Compound; Symmetry; System; Theory; Remark; Result
Li2CuNi5; I4/mmm; -; PBEsol; -; volume per atom 10.5 Å3/atom
BiScOsO6; #163; -; r2SCAN; -; computed band gap 0.00 eV
Mn3Al2Si4; #63; -; r2SCAN; -; bulk elastic modulus 134 GPa
stibivanite (VSb2O5); #15; at 300 kelvin; r²SCAN+U; -; "κ-weighted median phonon group velocity for transport along the most conductive direction 1.9 km/s; median lifetime of heat-carrying phonons along the direction of highest thermal conductivity 7.3 ps"
As39Ge6Te55 glass; -; -; r²SCAN+rVV10; "a learned potential made the glass; this method failed its lab check; its conductivities tend to be low"; "Allen–Feldman κ at 100 K 0.122 W m⁻¹ K⁻¹; Allen–Feldman κ at 150 K 0.127 W m⁻¹ K⁻¹; Allen–Feldman κ at 200 K 0.129 W m⁻¹ K⁻¹; Allen–Feldman κ at 250 K 0.130 W m⁻¹ K⁻¹; Allen–Feldman κ at 400 K 0.131 W m⁻¹ K⁻¹; Allen–Feldman κ at 500 K 0.131 W m⁻¹ K⁻¹"
ordered Mg0.5Cd0.25Zn0.25O; #115; -; PBEsol; -; bulk elastic modulus 122 GPa
NaCaHgSb; #216; -; PBEsol; -; bulk elastic modulus 36 GPa
Cs2AgAuH6; I4/mmm; -; r²SCAN shifted to the HSE06 gap; -; "direct absorption onset at α = 1 μm⁻¹ 3.47 eV; computed optical absorption onset relative to Eg 0.21 eV; direct absorption onset at α = 10 μm⁻¹ 3.52 eV; absorption coefficient at 589 nm from direct transitions 0.00 per μm; ideal solar cell efficiency for a 0.5 μm thick absorber with direct absorption only 1.3 %"